Calculated properties

Cd3Zn3SeTe5 (P2/m, No. 10), at a pressure of 4.5 GPa by r2SCAN -> longest Zn–neighbour distance in the first coordination sphere 2.972 Å, (V − V_0)/V_0 -7.317 %